First-principles data

P6_3/mmc PtSb(10-10)/Fm-3m LiH(100) Schottky contact by r2SCAN+rVV10 with HSE06 band edges (remark: this method failed a lab check: a barrier's change between two metals on one substrate) -> electron barrier 3.07 eV, hole barrier 0.896 eV
P4/mmm NbRu(111)/Pm-3m KTaO3(110) Schottky contact by r2SCAN+rVV10 with HSE06 band edges (remark: this method failed a lab check: a barrier's change between two metals on one substrate) -> electron barrier -0.181 eV, hole barrier 3.61 eV